Computed values

1. MoSi2C3 (P3m1): WC cell volume 66.82 Å³, number of atoms in the cell 6
2. ζ-Ta4C3 (R-3m): PBE+D3(BJ) volume of the unit cell (hexagonal axes, 21 atoms) 255.7 Å³
3. HfPtGa$_{2}$ (Cmcm): DFT (PBEsol) cell volume 261.2 Å³, number of atoms in the cell 16, volume per atom 16.33 Å³
4. Mn$_{3}$Cu$_{3}$GeAs$_{2}$ (P$\bar{6}$2m): DFT (PBE) unit cell volume (Z = 1) 130.8 Å³, volume per atom 14.53 Å³
5. YTiGe (I4/mmm): vdW-DF-cx unit cell volume (Z = 4) 244.9 Å³, volume per atom 20.41 Å³
6. CaMgHf2O6 (P42/nmc): r2SCAN meta-GGA unit cell volume (40 atoms) 480.4 Å³
7. Ti4Nb4W4Tl3 (I4/mmm): r2SCAN meta-GGA volume of the conventional unit cell 552.6 Å³, number of formula units Z 2
8. Ti3O4 (I4/mmm): r2SCAN meta-GGA unit cell volume (Z = 2) 138.8 Å³
9. Zn$_{3}$Y (Pm$\bar{3}$m): WC unit cell volume 72.38 Å³, number of atoms in the cell 4
10. Ru$_{2}$N (I4$_{1}$/amd): PET-OMat-S (machine-learned potential) cell volume (Z = 4) 137.5 Å³
11. Fe2Pt2PdNi2 (C2/m): DFT (PBEsol) unit cell volume (14 atoms) 178.6 Å³
12. Ra$_{2}$MnSi$_{2}$O$_{7}$ (P$\bar{4}$2$_{1}$m): r2SCAN+U cell volume V (24 atoms) 394.1 Å³
13. In2GaP3 (P3m1): RPBE unit-cell volume 153.9 Å³, number of atoms in the cell 6, volume per atom 25.65 Å³
14. ZrNbSe$_{3}$Te (Pm): rVV10 unit-cell volume 305.2 Å³, number of atoms in the cell 12
15. Ba$_{5}$SrLa$_{2}$In$_{8}$ (I4/mmm): SevenNet-0 (machine-learned potential) cell volume 1151 Å³, number of formula units Z 2, volume per atom 35.96 Å³
16. Ba$_{4}$P$_{2}$O (I4mm): r2SCAN+rVV10 unit cell volume 438.1 Å³, number of atoms in the cell 14
17. TiV3Co4Ge4 (Pm): MACE-MPA-0 (machine-learned potential) cell volume 158.8 Å³, number of atoms in the cell 12
18. La$_{2}$PtCu$_{3}$Sn$_{4}$ (P$\bar{4}$m2): r2SCAN meta-GGA cell volume V (Z = 1) 218.5 Å³
19. NaBF$_{4}$ (I$\bar{4}$): r2SCAN meta-GGA cell volume V 256.0 Å³, number of formula units Z 2
20. RbMn2PuBr8 (P-3): r2SCAN+U unit cell volume 423.6 Å³, number of formula units Z 1, volume per atom 35.30 Å³
21. Gd$_{2}$CuO$_{4}$ (I4/mmm): r2SCAN meta-GGA unit cell volume 178.6 Å³, number of atoms in the cell 14
22. CuIn$_{2}$BiSe$_{2}$ (I$\bar{4}$m2): SOGGA unit-cell volume (Z = 2) 334.9 Å³
23. BAl$_{3}$As$_{2}$P$_{2}$ (Pm): r2SCAN meta-GGA unit-cell volume 153.4 Å³, number of formula units Z 1
24. WAs$_{2}$ (C2/m): r2SCAN meta-GGA unit cell volume 204.0 Å³, number of atoms in the cell 12
25. HfTi$_{2}$VSi$_{4}$ (Pmmm): DFT (PBEsol) unit cell volume 115.8 Å³, number of formula units Z 1
26. ordered Ga$_{0.5}$Al$_{0.5}$N (R$\bar{3}$m): DFT (PBEsol) unit cell volume (hexagonal axes, 12 atoms) 106.2 Å³
27. Ti$_{3}$V$_{2}$C$_{3}$N$_{2}$ (I4/mmm): DFT (PBEsol) cell volume 183.9 Å³, number of atoms in the cell 20, volume per atom 9.194 Å³
28. AgGaTeSe (Cc): r2SCAN meta-GGA unit cell volume (Z = 4) 443.0 Å³, volume per atom 27.69 Å³
29. InAlGaP$_{2}$As (C2): HSE06 hybrid DFT volume of the unit cell 549.8 Å³, number of atoms in the cell 24
30. Cu$_{2}$P$_{2}$Cl (P2$_{1}$/c): r2SCAN+rVV10 volume of the unit cell (Z = 4) 335.2 Å³, volume per atom 16.76 Å³
31. Li8PNH2 (I-4): PET-MAD-S 1.6 (machine-learned potential) volume of the unit cell 289.7 Å³, number of formula units Z 2, volume per atom 12.07 Å³
32. AlBNP (P3m1): DFT (PBE) unit cell volume (4 atoms) 46.49 Å³, volume per atom 11.62 Å³